At the DFT (r2SCAN) level, TbFe4P12 (Im-3) shows an imaginary part of the interband dielectric function at 3 eV of 17 and an imaginary part of the interband dielectric function at 5 eV of 20.
According to DFT (r2SCAN), HgCu2SiSe4 (Pmn2_1, No. 31) has a largest squared electromechanical coupling factor for thickness-shear vibration of 1.2 %, a largest thin-film piezoelectric coefficient e_31,f of 0.34 C/m2 and a maximum piezoelectric energy-harvesting figure of merit (FOM) of 0.7 GPa.
At the BEEF-vdW level, fcc Pt (311) (3.5-Å-thick slab) shows an electron work function of 5.66 eV. In the lab, Pt (Fm-3m) shows a work function of 5.4 eV (approximate).
At the BEEF-vdW level, LaSrGe4 (I-4m2, No. 119) shows a calculated band-gap energy of 0.00 eV.
According to DFT (r2SCAN), Zn2Au5Sr (Immm, No. 71) has a heat of formation of -0.38 eV/atom.
At the DFT (PBEsol) level, Ta3Ir2NiZnAl2 (Amm2) shows a volume of 14.9 Å³/atom.
According to DFT (r2SCAN), Li15Si4 (I-43d) has a Si 3p contribution to N(E_F) in states per eV per Si atom of 1.38.
According to r2SCAN+U+rVV10, CsPb2MnCl8 (P-1) has a hull distance of 40 meV per atom, a crystal density of 4.28 g/cm3 and a heat of formation with spin-orbit effects included of -1.448 eV/atom.